DFT results

With r2SCAN+rVV10, we obtain for CaLi2F4 (space group I422, No. 97) a volume of the conventional unit cell (14 atoms) of 151.5 Å³ and a volume per atom of 10.82 Å³.
With r2SCAN, we obtain for TiBaAs2 (space group Cmcm, No. 63) a volume of the conventional unit cell of 424.7 Å³, a number of formula units Z of 4 and a volume per atom of 26.54 Å³.
With PET-OMAD-S (machine-learned potential), we obtain for NbTa (space group R-3m, No. 166) a volume of the conventional unit cell (hexagonal axes) of 108.9 Å³ and a number of atoms in the cell of 6.
Calculations on ZrHfS2Te2 (space group Cm, No. 8) with rVV10 yield a volume of the conventional unit cell of 330.4 Å³ and a number of formula units Z of 2.
Calculations on B2 MgLa with BEEF-vdW yield a volume of the conventional unit cell (Z = 1) of 63.06 Å³.
With EAM (force field), we obtain for Al4Ni (space group I4/m, No. 87) a volume of the conventional unit cell (10 atoms) of 142.1 Å³ and a volume per atom of 14.21 Å³.
Calculations on Al2Co3Hf (space group P-3m1, No. 164) with r2SCAN yield a volume of the conventional unit cell (12 atoms) of 155.5 Å³.
With r2SCAN, we obtain for Ti3Hf3N5 (space group C2/m, No. 12) a volume of the conventional unit cell (Z = 4) of 509.5 Å³ and a volume per atom of 11.58 Å³.
Calculations on hexagonal-diamond Ge (space group P6_3/mmc, No. 194) with PBEsol yield a volume of the conventional unit cell of 91.16 Å³ and a number of atoms in the cell of 4.
Calculations on Sr3Mg2Cu2As4 (space group P-3m1) with HISS yield a volume of the conventional unit cell of 258.4 Å³ and a number of atoms in the cell of 11.
With r2SCAN+D3(BJ), we obtain for Ga3InSe3S (space group Pm, No. 6) a volume of the conventional unit cell of 400.6 Å³ and a number of formula units Z of 2.
With r2SCAN, we obtain for wurtzite ZnO a volume of the conventional unit cell (4 atoms) of 47.52 Å³.
Calculations on K2NbVS4 (space group P-6m2) with SevenNet-l3i5 (machine-learned potential) yield a volume of the conventional unit cell (8 atoms) of 160.3 Å³ and a volume per atom of 20.04 Å³.
With PET-MAD-S 1.6 (machine-learned potential), we obtain for BiAlAg6 (space group Pmm2, No. 25) a volume of the conventional unit cell of 150.0 Å³ and a number of atoms in the cell of 8.
With B3LYP, we obtain for siderite (FeCO3) a volume of the conventional unit cell (hexagonal axes) of 302.1 Å³ and a number of formula units Z of 6.
With r2SCAN+rVV10, we obtain for Ga2SrTe4 (space group I422, No. 97) a volume of the conventional unit cell (Z = 2) of 456.5 Å³.